Computed values

At the r²SCAN shifted to the HSE06 gap + spin-orbit coupling level, monoclinic CaTe4Y2 in P2/m, No. 10 shows a calculated absorption onset energy minus bandgap of 1.30 eV, an E_onset (direct absorption, α = 10/μm) of 2.42 eV, a direct absorption coefficient at 589 nm of 0.13 per μm and an ideal solar cell efficiency η (thickness L = 0.5 μm, direct absorption) of 6.9 %. According to r²SCAN+rVV10 shifted to the HSE06 gap, 2H-molybdenum disulphide has a calculated absorption onset energy minus bandgap of 0.61 eV, an E_onset (direct absorption, α = 10/μm) of 2.20 eV, a direct absorption coefficient at 589 nm of 3.0 per μm and an ideal solar cell efficiency η (thickness L = 0.5 μm, direct absorption) of 13.5 %. At the r²SCAN+rVV10 shifted to the HSE06 gap level, monoclinic PaSc2Se6Tl2 in C2/m, No. 12 shows a calculated absorption onset energy minus bandgap of 0.01 eV, an E_onset (direct absorption, α = 10/μm) of 3.84 eV, a direct absorption coefficient at 589 nm of 5.1 per μm and an ideal solar cell efficiency η (thickness L = 0.5 μm, direct absorption) of 20.1 %. According to r²SCAN+rVV10 shifted to the HSE06 gap, triclinic AlPSSe3 in P1, No. 1 has a calculated absorption onset energy minus bandgap of 0.72 eV, an E_onset (direct absorption, α = 10/μm) of 3.64 eV, a direct absorption coefficient at 589 nm of 0.00 per μm and an ideal solar cell efficiency η (thickness L = 0.5 μm, direct absorption) of 3.8 %. At the r²SCAN+rVV10 shifted to the HSE06 gap level, C10H12N4O in P2/c shows a calculated absorption onset energy minus bandgap of 0.05 eV, an E_onset (direct absorption, α = 10/μm) of 2.75 eV, a direct absorption coefficient at 589 nm of 0.00 per μm and an ideal solar cell efficiency η (thickness L = 0.5 μm, direct absorption) of 12.5 %. According to r²SCAN+rVV10 shifted to the HSE06 gap, orthorhombic Ba3PuSe7 in Imm2, No. 44 has a calculated absorption onset energy minus bandgap of 0.32 eV, an E_onset (direct absorption, α = 10/μm) of 1.63 eV, a direct absorption coefficient at 589 nm of 9.8 per μm and an ideal solar cell efficiency η (thickness L = 0.5 μm, direct absorption) of 24.1 %. At the r²SCAN+U shifted to the HSE06 gap level, triclinic F10Mn3 in P-1, No. 2 shows a calculated absorption onset energy minus bandgap of 0.28 eV, an E_onset (direct absorption, α = 10/μm) of 2.46 eV, a direct absorption coefficient at 589 nm of 3.7 per μm and an ideal solar cell efficiency η (thickness L = 0.5 μm, direct absorption) of 22.2 %. According to r²SCAN+rVV10 shifted to the HSE06 gap, monoclinic Cl4F2OsTl2 in C2/m, No. 12 has a calculated absorption onset energy minus bandgap of 0.06 eV, an E_onset (direct absorption, α = 10/μm) of 3.05 eV, a direct absorption coefficient at 589 nm of 0.00 per μm and an ideal solar cell efficiency η (thickness L = 0.5 μm, direct absorption) of 11.8 %. According to r²SCAN shifted to the HSE06 gap + spin-orbit coupling, BaPbSe2 in Pmm2 has a calculated absorption onset energy minus bandgap of 0.16 eV, an E_onset (direct absorption, α = 10/μm) of 1.80 eV, a direct absorption coefficient at 589 nm of 20 per μm and an ideal solar cell efficiency η (thickness L = 0.5 μm, direct absorption) of 25.0 %. At the r²SCAN+U+rVV10 shifted to the HSE06 gap level, orthorhombic ClCsI2Ti in Cmcm, No. 63 shows a calculated absorption onset energy minus bandgap of 0.93 eV, an E_onset (direct absorption, α = 10/μm) of 4.15 eV, a direct absorption coefficient at 589 nm of 0.00 per μm and an ideal solar cell efficiency η (thickness L = 0.5 μm, direct absorption) of 1.8 %. According to r²SCAN+rVV10 shifted to the HSE06 gap, hexagonal InRbS4Y2 in P-6m2, No. 187 has a calculated absorption onset energy minus bandgap of 0.68 eV, an E_onset (direct absorption, α = 10/μm) of 3.25 eV, a direct absorption coefficient at 589 nm of 0.00 per μm and an ideal solar cell efficiency η (thickness L = 0.5 μm, direct absorption) of 3.0 %. According to r²SCAN+rVV10 shifted to the HSE06 gap, triclinic C24H16Cd2N18 in P-1, No. 2 has a calculated absorption onset energy minus bandgap of 0.14 eV, a direct absorption coefficient at 589 nm of 0.00 per μm and an ideal solar cell efficiency η (thickness L = 0.5 μm, direct absorption) of 6.6 %. According to r²SCAN shifted to the HSE06 gap, rhombohedral MnSe2Zn in R3m, No. 160 has a calculated absorption onset energy minus bandgap of 0.29 eV, an E_onset (direct absorption, α = 10/μm) of 3.40 eV, a direct absorption coefficient at 589 nm of 0.00 per μm and an ideal solar cell efficiency η (thickness L = 0.5 μm, direct absorption) of 9.4 %. At the r²SCAN+U+rVV10 shifted to the HSE06 gap level, monoclinic Br6RbTi2 in C2/m, No. 12 shows a calculated absorption onset energy minus bandgap of 0.01 eV, an E_onset (direct absorption, α = 10/μm) of 0.88 eV, a direct absorption coefficient at 589 nm of 0.16 per μm and an ideal solar cell efficiency η (thickness L = 0.5 μm, direct absorption) of 12.7 %. According to r²SCAN+rVV10 shifted to the HSE06 gap, Sr6AsP2N in P21/c has a calculated absorption onset energy minus bandgap of 0.18 eV, an E_onset (direct absorption, α = 10/μm) of 2.34 eV, a direct absorption coefficient at 589 nm of 3.7 per μm and an ideal solar cell efficiency η (thickness L = 0.5 μm, direct absorption) of 26.6 %. According to r²SCAN+rVV10 shifted to the HSE06 gap, orthorhombic CsNbSe4Tl2 in I222, No. 23 has a calculated absorption onset energy minus bandgap of 0.47 eV, an E_onset (direct absorption, α = 10/μm) of 1.89 eV, a direct absorption coefficient at 589 nm of 17 per μm and an ideal solar cell efficiency η (thickness L = 0.5 μm, direct absorption) of 3.5 %. At the r²SCAN+rVV10 shifted to the HSE06 gap level, monoclinic CsRbSeSiTe2 in C2/m, No. 12 shows a calculated absorption onset energy minus bandgap of 0.40 eV, an E_onset (direct absorption, α = 10/μm) of 3.37 eV, a direct absorption coefficient at 589 nm of 0.00 per μm and an ideal solar cell efficiency η (thickness L = 0.5 μm, direct absorption) of 6.5 %. At the r²SCAN+rVV10 shifted to the HSE06 gap level, orthorhombic AtIn in Cmcm, No. 63 shows a calculated absorption onset energy minus bandgap of 0.15 eV, an E_onset (direct absorption, α = 10/μm) of 2.01 eV, a direct absorption coefficient at 589 nm of 14 per μm and an ideal solar cell efficiency η (thickness L = 0.5 μm, direct absorption) of 26.3 %. At the r²SCAN+rVV10 shifted to the HSE06 gap level, C18H16O6 in P-1 shows a calculated absorption onset energy minus bandgap of 0.84 eV, an E_onset (direct absorption, α = 10/μm) of 3.02 eV, a direct absorption coefficient at 589 nm of 0.00 per μm and an ideal solar cell efficiency η (thickness L = 0.5 μm, direct absorption) of 5.5 %. According to r²SCAN shifted to the HSE06 gap, chalcopyrite zinc silicon phosphide in I-42d, No. 122 has a calculated absorption onset energy minus bandgap of 0.93 eV, an E_onset (direct absorption, α = 10/μm) of 3.46 eV, a direct absorption coefficient at 589 nm of 0.00 per μm and an ideal solar cell efficiency η (thickness L = 0.5 μm, direct absorption) of 3.6 %. At the r²SCAN+rVV10 shifted to the HSE06 gap level, monoclinic Na2Pb3S4 in C2/m, No. 12 shows a calculated absorption onset energy minus bandgap of 0.15 eV, an E_onset (direct absorption, α = 10/μm) of 2.76 eV, a direct absorption coefficient at 589 nm of 0.00 per μm and an ideal solar cell efficiency η (thickness L = 0.5 μm, direct absorption) of 17.6 %. According to r²SCAN+rVV10 shifted to the HSE06 gap, monoclinic Br6K2Pu in C2/m, No. 12 has a calculated absorption onset energy minus bandgap of 0.03 eV, an E_onset (direct absorption, α = 10/μm) of 3.16 eV, a direct absorption coefficient at 589 nm of 0.00 per μm and an ideal solar cell efficiency η (thickness L = 0.5 μm, direct absorption) of 15.7 %. At the r²SCAN shifted to the HSE06 gap level, SrYAgS3 in Pnma shows a calculated absorption onset energy minus bandgap of 0.20 eV, an E_onset (direct absorption, α = 10/μm) of 3.65 eV, a direct absorption coefficient at 589 nm of 0.00 per μm and an ideal solar cell efficiency η (thickness L = 0.5 μm, direct absorption) of 8.1 %. According to r²SCAN+rVV10 shifted to the HSE06 gap, monoclinic PbPuRb2Se4 in P2/m, No. 10 has a calculated absorption onset energy minus bandgap of 0.33 eV, an E_onset (direct absorption, α = 10/μm) of 1.86 eV, a direct absorption coefficient at 589 nm of 6.5 per μm and an ideal solar cell efficiency η (thickness L = 0.5 μm, direct absorption) of 19.3 %. According to r²SCAN+rVV10 shifted to the HSE06 gap, monoclinic Rb3Sb2ScTe6 in C2/m, No. 12 has a calculated absorption onset energy minus bandgap of 0.11 eV, an E_onset (direct absorption, α = 10/μm) of 1.84 eV, a direct absorption coefficient at 589 nm of 35 per μm and an ideal solar cell efficiency η (thickness L = 0.5 μm, direct absorption) of 24.7 %. According to r²SCAN shifted to the HSE06 gap, rhombohedral In2MgN2 in R-3m, No. 166 has a calculated absorption onset energy minus bandgap of 0.12 eV, an E_onset (direct absorption, α = 10/μm) of 2.40 eV, a direct absorption coefficient at 589 nm of 8.4 per μm and an ideal solar cell efficiency η (thickness L = 0.5 μm, direct absorption) of 28.6 %. According to r²SCAN shifted to the HSE06 gap + spin-orbit coupling, rhombohedral BiFrTe2 in R-3m, No. 166 has a calculated absorption onset energy minus bandgap of 0.20 eV, an E_onset (direct absorption, α = 10/μm) of 1.27 eV, a direct absorption coefficient at 589 nm of 29 per μm and an ideal solar cell efficiency η (thickness L = 0.5 μm, direct absorption) of 23.4 %. According to r²SCAN+U shifted to the HSE06 gap, rhombohedral CoF6Pu in R-3, No. 148 has a calculated absorption onset energy minus bandgap of 0.00 eV, an E_onset (direct absorption, α = 10/μm) of 3.08 eV, a direct absorption coefficient at 589 nm of 0.00 per μm and an ideal solar cell efficiency η (thickness L = 0.5 μm, direct absorption) of 8.5 %. According to r²SCAN+U shifted to the HSE06 gap, orthorhombic NbO8Ti3 in Cmc21, No. 36 has a calculated absorption onset energy minus bandgap of 0.14 eV, an E_onset (direct absorption, α = 10/μm) of 1.15 eV, a direct absorption coefficient at 589 nm of 11 per μm and an ideal solar cell efficiency η (thickness L = 0.5 μm, direct absorption) of 26.0 %. According to r²SCAN shifted to the HSE06 gap, K2Cd2PoO6 in C2/m has a calculated absorption onset energy minus bandgap of 0.63 eV, an E_onset (direct absorption, α = 10/μm) of 3.76 eV, a direct absorption coefficient at 589 nm of 0.00 per μm and an ideal solar cell efficiency η (thickness L = 0.5 μm, direct absorption) of 4.5 %. At the r²SCAN+rVV10 shifted to the HSE06 gap level, TiSe3 in P21/m shows a calculated absorption onset energy minus bandgap of 0.63 eV, an E_onset (direct absorption, α = 10/μm) of 1.45 eV, a direct absorption coefficient at 589 nm of 15 per μm and an ideal solar cell efficiency η (thickness L = 0.5 μm, direct absorption) of 10.1 %. At the r²SCAN+U shifted to the HSE06 gap level, rhombohedral MgMn4O8 in R-3m, No. 166 shows a calculated absorption onset energy minus bandgap of 0.74 eV, an E_onset (direct absorption, α = 10/μm) of 2.37 eV, a direct absorption coefficient at 589 nm of 0.73 per μm and an ideal solar cell efficiency η (thickness L = 0.5 μm, direct absorption) of 14.8 %.